Simulation summary

compound & symmetry & theory & remark & bulk over shear modulus & longitudinal sound speed [km/s] & transverse sound speed [km/s] & mean sound speed [km/s] & Debye temperature [K] & minimum lattice thermal conductivity [W/(m K)] \\
\hline
tetragonal LaSc$_2$Au$_3$ & P4/mmm, No. 123 & DFT-r2SCAN & metallic, and in good metals electrons carry most of the heat & 3.16 & 3.63 & 1.71 & 1.93 & 206 & 0.51 \\
rhombohedral Sc$_4$Ru$_2$ZnGa & R$\bar{3}$m, No. 166 & DFT-r2SCAN & metallic, and in good metals electrons carry most of the heat & 2.60 & 5.40 & 2.72 & 3.05 & 351 & 0.90 \\
PrRh4B4 & P42/nmc & DFT-r2SCAN & metallic, and in good metals electrons carry most of the heat & 2.33 & 6.34 & 3.31 & 3.70 & 482 & 1.4 \\
orthorhombic ZnFeRhO$_4$ & Imma, No. 74 & r2SCAN+U & - & 3.12 & 6.61 & 3.13 & 3.52 & 474 & 1.5 \\
monoclinic ZrTa$_2$Te$_6$ & C2/m, No. 12 & r2SCAN+rVV10 & metallic, and in good metals electrons carry most of the heat & 1.43 & 2.79 & 1.68 & 1.86 & 181 & 0.37 \\
orthorhombic CsMgH$_3$ & Pmmn, No. 59 & DFT-r2SCAN & - & 1.28 & 3.73 & 2.31 & 2.55 & 293 & 0.69 \\
orthorhombic K$_2$LiInAs$_2$ & Cmce, No. 64 & r2SCAN+rVV10 & - & 1.60 & 3.81 & 2.22 & 2.47 & 247 & 0.52 \\
Th7Ru3 & P63mc & DFT-r2SCAN & metallic, and in good metals electrons carry most of the heat & 3.26 & 3.04 & 1.42 & 1.60 & 158 & 0.36 \\
GaGeBr & Cmcm & r2SCAN+rVV10 & - & 1.41 & 3.36 & 2.03 & 2.24 & 224 & 0.46 \\
AgCu2Cl6 & P-1 & r2SCAN+rVV10 & - & 1.79 & 3.33 & 1.88 & 2.09 & 223 & 0.50 \\
TaWCrMn & F-43m & DFT-r2SCAN & metallic, and in good metals electrons carry most of the heat & 2.09 & 5.65 & 3.06 & 3.41 & 423 & 1.1 \\
hexagonal Sr$_2$Cu$_2$AsP & P$\bar{6}$m2, No. 187 & DFT-r2SCAN & - & 1.41 & 5.02 & 3.03 & 3.35 & 359 & 0.80 \\
C25H28O4 & P1 & r2SCAN+rVV10 & - & 2.63 & 3.86 & 1.94 & 2.17 & 318 & 1.0 \\
orthorhombic Cu$_4$ZnFeGe$_2$S$_8$ & Amm2, No. 38 & DFT-r2SCAN & - & 2.31 & 5.47 & 2.87 & 3.21 & 361 & 0.89 \\
orthorhombic La$_3$ScSn$_2$ & Immm, No. 71 & DFT-r2SCAN & metallic, and in good metals electrons carry most of the heat & 1.88 & 3.81 & 2.12 & 2.36 & 221 & 0.44 \\
Sc4P3Te & P63/mmc & DFT-r2SCAN & metallic, and in good metals electrons carry most of the heat & 1.45 & 6.60 & 3.96 & 4.38 & 478 & 1.1 \\
Sc5Si2Te & I4/mcm & DFT-r2SCAN & metallic, and in good metals electrons carry most of the heat & 1.69 & 6.00 & 3.45 & 3.83 & 416 & 0.95 \\
triclinic Ba$_2$CaYCo$_8$O$_{14}$ & P1, No. 1 & r2SCAN+U & - & 3.22 & 5.59 & 2.62 & 2.95 & 368 & 1.1 \\
rhombohedral Lu$_2$(CN$_2$)$_3$ (lutetium carbodiimide) & R32, No. 155 & DFT-r2SCAN & - & 3.13 & 5.22 & 2.47 & 2.78 & 334 & 0.92 \\
tetragonal YMg$_6$Zr & P4/mmm, No. 123 & DFT-r2SCAN & metallic, and in good metals electrons carry most of the heat & 1.71 & 5.48 & 3.14 & 3.49 & 362 & 0.79 \\
cubic Ba$_2$LaIrO$_6$ & Fm$\bar{3}$m, No. 225 & DFT-r2SCAN & - & 2.81 & 5.25 & 2.58 & 2.90 & 344 & 0.92 \\
monoclinic BaSr$_2$PtO$_6$ & P2$_1$/c, No. 14 & DFT-r2SCAN & - & 2.82 & 4.66 & 2.29 & 2.57 & 306 & 0.82 \\
monoclinic Zn$_3$GeTe$_2$F$_6$ & C2, No. 5 & DFT-r2SCAN & - & 2.02 & 3.74 & 2.04 & 2.28 & 264 & 0.66 \\
hexagonal EuCuBi & P6$_3$/mmc, No. 194 & r2SCAN+rVV10 & metallic, and in good metals electrons carry most of the heat & 1.54 & 3.22 & 1.90 & 2.11 & 213 & 0.45 \\